{"formula": "Zn2ScSbO6", "sg": "R3", "case": "free holes", "xc": "r2SCAN with spin–orbit coupling", "peak relaxation-time-normalized power factor at 300 K [×10¹⁰ W/(m K² s)]": 20, "peak relaxation-time-normalized power factor at 600 K [×10¹⁰ W/(m K² s)]": 32, "peak relaxation-time-normalized power factor at 900 K [×10¹⁰ W/(m K² s)]": 33}
{"formula": "SiGe (110)/AgCl (110) interface", "xc": "r2SCAN+rVV10", "work of separation [J/m2]": 1.54, "shortest nearest-neighbor distance across the interface [Å]": 2.17, "interface dipole potential step ΔV [eV]": -0.374}
{"formula": "NiPd3Ga4", "sg": "R3", "xc": "r2SCAN", "interband imaginary permittivity ε″ at 3 eV": 14, "interband imaginary permittivity ε″ at 5 eV": 8.0}
{"formula": "ordered U2Co2Ga0.5Al0.5", "sg": "P4/m", "xc": "r2SCAN", "volume [A^3/atom]": 17.1}
{"formula": "Hf2CN4", "sg": "P-3m1", "case": "ε_biax = +2% in the (0001) plane", "xc": "r2SCAN", "harmonic average of the effective mass of holes over crystal directions [m0]": 1.119, "strain energy [meV per atom]": 9.417, "mean biaxial stress (tension positive) [GPa]": 5.939}
{"formula": "ScPS4", "sg": "P-1", "case": "2p core orbital of phosphorus, reference: CoP, in space group 62", "xc": "r2SCAN", "binding energy EB (E_VBM = 0) [eV]": 130.89, "BE shift [eV]": 1.39, "initial-state component of the XPS chemical shift [eV]": 0.22, "BE shift due to core-hole screening [eV]": 1.17}
{"formula": "BaCO3", "sg": "R3m", "case": "free carriers (electrons)", "xc": "r2SCAN with spin–orbit coupling", "Seebeck coefficient S at T = 600 K and doping concentration 1e+18 cm⁻³ [μV K⁻¹]": -645, "Seebeck coefficient S at T = 600 K and doping concentration 1e+19 cm⁻³ [μV K⁻¹]": -447, "Seebeck coefficient S at T = 600 K and doping concentration 1e+20 cm⁻³ [μV K⁻¹]": -254, "Seebeck coefficient S at T = 600 K and doping concentration 1e+21 cm⁻³ [μV K⁻¹]": -98}
{"formula": "Ir8Ag", "sg": "I4/mmm", "xc": "optPBE-vdW", "heat of formation [eV atom⁻¹]": 0.36}
{"formula": "Sc4P3", "sg": "I-43d", "xc": "r2SCAN", "intraband plasma frequency [eV]": 2.64, "root mean square (RMS) electron velocity on the Fermi surface [×10⁵ m/s]": 2.24, "figure of merit ρ0λ [×10⁻¹⁶ Ω m²]": 16.8}
{"formula": "HfPtSSe3", "sg": "P3m1", "xc": "r2SCAN+D3(BJ)", "heat of formation [eV atom⁻¹]": -1.08}
{"formula": "NiB2", "sg": "P63/mmc", "xc": "PET-MAD-S 1.6 (machine-learned potential)", "lowest optical phonon frequency at Γ (imaginary shown as negative) [1/cm]": 176.5}
{"formula": "Mg2IrZn", "sg": "Pmmn", "xc": "r2SCAN", "heat of formation [eV atom⁻¹]": -0.33}